Calculated properties

Q: What does DFT (r2SCAN) give for AlAuTa4C2 in P-6m2, hexagonal?
A: The average net Bader charge per Ta atom is 1.34 e, the average net Bader charge per Au atom is -1.11 e, the average net Bader charge per Al atom is -0.18 e and the average net Bader charge per C atom is -2.03 e.

Task: estimate the DFT (r2SCAN) result for SrTeO3 in P21/c.
Answer: effective mass of electrons 1.32 mₑ

Q: What does hybrid DFT (HSE06) give for Bi2Rb8Se in Immm, orthorhombic?
A: The computed bandgap is 0.6 eV.

Q: What does DFT (r2SCAN) give for FeCaBaN2 in C2/m, monoclinic?
A: The formation energy from the elements is -0.8 eV/atom.